compound  symmetry  case  functional  result
Rb₂KZn₂F₇ (rubidium potassium zinc fluoride)  I4/mmm  (001) slab  DFT-r2SCAN  surface energy 0.16 J/m²
Ti-Pt-Au compound TiPtAu₇  Imm2  -  EAM (force field)  volume 17.0 Å³ per atom